compound & space group & functional & result \\
\hline
Fm-3m Rh(111) on P-3m1 CaZn2P2(0001) & - & r²SCAN+rVV10 & minimum interfacial distance 2.43 Å; dipole potential step across the interface 1.30 eV \\
monoclinic Mg$_{3}$Ag$_{4}$Sn$_{2}$ & C2/m & r2SCAN meta-GGA & mean atomic volume 21 A^3/atom \\
tetragonal Y$_{2}$Sb & I4/mmm & r²SCAN+rVV10 & G 38.7 GPa; modulus of elasticity in tension 96.3 GPa; transverse contraction ratio 0.24; volumetric mass density 5.95 g cm⁻³; bulk modulus (K) 61.7 GPa; A$_{U}$ 0.32 \\
Ag2Zn2Mo3O12 & P1 & r²SCAN shifted to the HSE06 gap & refractive index extrapolated to infinite wavelength 2.08; optical permittivity ε$_{opt}$ 4.33; refractive index n (λ = 589 nm) 2.15; Δn (long-wavelength limit) 0.033; birefringence at 589 nm 0.040; ν$_{d}$ 22 \\
P6$_{3}$mc AlN(10$\bar{1}$0) on an I4/mmm Ca$_{4}$P$_{2}$O(110) substrate, coincidence cell 2 & - & r²SCAN+rVV10 & work of separation per unit area 1.09 J/m2; minimum interfacial distance 1.87 Å; dipole potential step across the interface 1.78 eV \\
tetragonal Sc$_{5}$Al$_{2}$Bi & I4/mcm & r2SCAN meta-GGA & absolute value of the nuclear quadrupole coupling constant of bismuth 218 MHz; max. NQR freq. (Bi) 36.3 MHz \\
tetragonal NbMnAu$_{2}$ & P4/mmm & r2SCAN meta-GGA & density of states at the Fermi level 0.55 per eV per atom \\
SrCa2Pd2 & P4/mbm & r²SCAN+SOC & mean atomic volume 27 A^3/atom \\